{"compound": "Mg2N6ScTa3", "space_group": "No. 12", "method": "r²SCAN", "theoretical electronic band gap E_g with SOC included [eV]": 0.00}
{"compound": "MgFe3Ru3P4", "space_group": "P-6m2", "method": "r²SCAN", "V_zz at the Mg nucleus [×10²¹ V/m²]": -0.47, "asymmetry parameter η of the Mg EFG tensor": 0.07, "Mg quadrupolar coupling constant C_Q (absolute value) [MHz]": 2.27, "frequency of the uppermost Mg NQR line [MHz]": 0.679, "V_zz at the Fe nucleus [×10²¹ V/m²]": -4.08, "asymmetry parameter η of the Fe EFG tensor": 0.17}
{"compound": "tetragonal YC2", "space_group": "I4/mmm", "system": "Br substituting for C, 1 in 16", "method": "PBEsol", "electronic density of states near the Fermi level (within about 0.4 eV) [states/eV per atom]": 0.260}
{"compound": "CdSe(10-10) covered by Pb", "method": "r2SCAN with HSE06 band edges", "remark": "this method failed a lab check: a barrier's change between two contacts on one III–V crystal; this method failed a lab check: a barrier's change between two nitrides or other such compounds on Si or Ge", "electron injection barrier [eV]": -0.171, "hole injection barrier [eV]": 1.59}
{"compound": "AgCl6KRe", "space_group": "No. 163", "method": "r2SCAN+rVV10", "net magnetic moment μ [μ_B/atom]": 0.00}
{"compound": "AsMnO6Pt", "space_group": "No. 15", "method": "r2SCAN+U", "V_zz at the Mn nucleus [×10²¹ V/m²]": -3.98, "asymmetry parameter η of the Mn EFG tensor": 0.44, "Mn quadrupolar coupling constant C_Q (absolute value) [MHz]": 31.8, "frequency of the uppermost Mn NQR line [MHz]": 9.20, "V_zz at the As nucleus [×10²¹ V/m²]": 4.05, "asymmetry parameter η of the As EFG tensor": 0.49}
{"compound": "Al20.9Si9.9B7.2O62 glass", "method": "r2SCAN+rVV10", "remark": "a learned potential made the glass", "k_min(300 K) in the Cahill-Pohl model [W/m·K]": 1.2, "high-T Cahill-Watson-Pohl minimum thermal conductivity [W/m·K]": 1.5, "longitudinal acoustic velocity [km/s]": 6.53, "shear sound velocity [km/s]": 3.80}
{"compound": "Ba2BiInS5", "space_group": "No. 36", "method": "r2SCAN+rVV10", "formation energy per atom [eV atom⁻¹]": -1.52}
{"compound": "Ca2Mg3Rh", "space_group": "No. 166", "method": "r²SCAN", "stiffness matrix element C11 [GPa]": 74.8, "stiffness matrix element C12 [GPa]": 30.0, "stiffness matrix element C13 [GPa]": 29.6, "stiffness matrix element C33 [GPa]": 85.2, "stiffness matrix element C44 [GPa]": 27.8, "stiffness matrix element C14 [GPa]": 6.2}
{"compound": "Sc3Ni2Ga", "space_group": "P4/mmm", "method": "r²SCAN", "reflectance at a wavelength of 450 nm [%]": 42, "reflectance at a wavelength of 550 nm [%]": 43, "reflectance at a wavelength of 633 nm [%]": 44, "reflectance at a wavelength of 650 nm [%]": 44}
{"compound": "antiperovskite Fe3SnC", "space_group": "Pm-3m", "method": "r²SCAN", "optical dielectric constant (real part, 633 nm)": 6.7, "imaginary relative permittivity (2nk) at 633 nm": 16}
{"compound": "SiH2Br2", "space_group": "Fdd2", "method": "HSE06", "theoretical band gap [eV]": 5.84}